DFT results

Mg3CdTe4 (space group P-4m2) | DFT (LDA) | cell volume V 263.8 Å³ | number of formula units Z 1 | volume per atom 32.98 Å³